{"compound": "cubic manganese gold selenide (Mn₂AuSe₄)", "space_group": "Fd3̄m", "method": "DFT (r2SCAN)", "μ_0M_s [T]": 0.53, "spin polarization at EF [%]": 93}
{"compound": "orthorhombic intermetallic Ni₁₄IrSn", "space_group": "Amm2", "method": "DFT (r2SCAN)", "calculated band-gap energy (incl. SOC) [eV]": 0.00}
{"compound": "hexagonal intermetallic La₂Ni₃Ga₆", "space_group": "P6̄2m", "method": "DFT (r2SCAN)", "ρλ product along the least favorable axis [×10⁻¹⁶ Ω m²]": 28.1}
{"compound": "hexagonal intermetallic Sc₃RhGa₃Sn₂", "space_group": "P6̄2m", "method": "DFT (r2SCAN)", "λ at the reflectance dip [nm]": 570, "reflectivity at the dip wavelength [%]": 47}
{"compound": "monoclinic SeTe₇W₄", "space_group": "Cm", "method": "HSE12s", "calculated band gap Eg [eV]": 1.12}
{"compound": "triclinic CaO₈P₂SrV", "space_group": "P1̄", "method": "r2SCAN+U shifted to the HSE06 gap", "direct optical absorption onset E_onset at 1 μm⁻¹ [eV]": 5.09, "calculated offset of the absorption onset above the band gap [eV]": 1.13, "direct optical absorption onset E_onset at 10 μm⁻¹ [eV]": 7.89, "α_dir(589 nm) [per μm]": 0.00, "theoretical maximum power conversion efficiency of a 0.5 μm thick solar cell from direct absorption [%]": 0.0}
{"compound": "In2TeSe", "space_group": "P-6m2", "method": "rev-vdW-DF2", "remark": "without LO-TO splitting", "highest phonon wavenumber at q = 0 (without LO–TO splitting) [cm-1]": 204}
{"compound": "a-Ag₂₃As₂₃S₅₄ (at.%)", "method": "r2SCAN with HSE06's shift", "remark": "a learned potential made the glass", "refractive index at 1550 nm": 2.727}
{"compound": "rhombohedral intermetallic SrLa₂Ru", "space_group": "R3m", "method": "DFT (r2SCAN)", "enthalpy of formation [eV/atom]": -0.18}
{"compound": "KY2I7", "space_group": "Cmmm", "method": "r2SCAN+rVV10", "V/N [Å3/atom]": 44.7}
{"compound": "orthorhombic intermetallic Ba₂SrAg (010) surface", "space_group": "Pnma", "system": "film 11.1 angstroms in thickness", "method": "r2SCAN+SOC", "surface energy per unit area [J m-2]": 0.37}
{"compound": "TiNb", "system": "(110) film, about 10 Å thick, with Al for the outermost Nb", "method": "DFT (PBEsol)", "DOS within ~0.2 eV of EF [states/eV per atom]": 1.278}
{"compound": "DyNiGe2", "space_group": "Cmcm", "method": "DFT (r2SCAN)", "reflectance at 450 nm [%]": 48, "reflectance at 550 nm [%]": 47, "reflectance at 633 nm [%]": 50, "reflectance at 650 nm [%]": 50}
{"compound": "GeSb2Te4", "space_group": "R3m", "method": "r2SCAN+rVV10", "DOS at EF with SOC [per eV per atom]": 0.007}
{"compound": "SrAuScSe3", "space_group": "P21/m", "method": "r2SCAN+SOC", "remark": "The undoped crystal's own electrons and holes change the coefficient by 10 μV/K or more up to 10¹⁹ per cm³ at 300 K, up to 10²⁰ at 600 K and up to 10²⁰ at 900 K, and the second set's often at heavier doping and lower temperature too. Those values, of which some even have their sign reversed, hang on the gap, and on giving electrons and holes the same relaxation time. r2SCAN usually makes a gap too narrow. HSE06 gives these bands a gap of 0.50 eV", "ratio of electrical conductivity to relaxation time at 300 K without doping [×10¹⁸ per Ω m s]": 0.65, "ratio of electrical conductivity to relaxation time at 600 K without doping [×10¹⁸ per Ω m s]": 2.3, "ratio of electrical conductivity to relaxation time at 900 K without doping [×10¹⁸ per Ω m s]": 4.5}
{"compound": "triclinic platinum copper germanide (Pt₄Cu₅Ge)", "space_group": "P1̄", "method": "DFT (r2SCAN)", "Fermi-level DOS projected onto Pt 5d orbitals (per eV per Pt atom)": 0.24, "Fermi-level DOS projected onto Cu 3d orbitals (per eV per Cu atom)": 0.13, "Fermi-level DOS projected onto Ge 4s orbitals (per eV per Ge atom)": 0.070, "Fermi-level DOS projected onto Ge 4p orbitals (per eV per Ge atom)": 0.27}